- Ba2As2O7 [P-1]: r2SCAN meta-GGA (remark: with a line 94% as strong at 258 cm⁻¹) strongest Raman line between 120 and 400 cm⁻¹ 268 cm⁻¹